r2SCAN+rVV10 predicts that Ba5SrC12O12N12 (R-3, no. 148) has a change of the mean refractive index with pressure of 13.16 10⁻³ per GPa, a largest acousto-optic figure of merit for longitudinal sound of 9.82 10⁻¹⁵ s³/kg and a largest Brillouin figure n⁷p²/ρv of 297.3 10⁻⁹ m² s/kg.
r2SCAN+rVV10 predicts that olivine-type Mg2SiSe4 has a change of the mean refractive index with pressure of 9.28 10⁻³ per GPa, a largest stress-optic coefficient of 5.4 per TPa, a largest acousto-optic figure of merit for longitudinal sound of 3.99 10⁻¹⁵ s³/kg and a largest Brillouin figure n⁷p²/ρv of 180 10⁻⁹ m² s/kg.
DFT (r2SCAN) gives RbAg3S2 (P-3m1, no. 164) a change of the mean refractive index with pressure of 111.78 10⁻³ per GPa, a largest stress-optic coefficient of 95.97 per TPa and a largest Brillouin figure n⁷p²/ρv of 1264.4 10⁻⁹ m² s/kg.
r2SCAN+rVV10 predicts that CaPbClF3 (P4/nmm) has a change of the mean refractive index with pressure of 7.24 10⁻³ per GPa, a largest stress-optic coefficient of 5.9 per TPa, a largest acousto-optic figure of merit for longitudinal sound of 4.05 10⁻¹⁵ s³/kg and a largest Brillouin figure n⁷p²/ρv of 107.6 10⁻⁹ m² s/kg.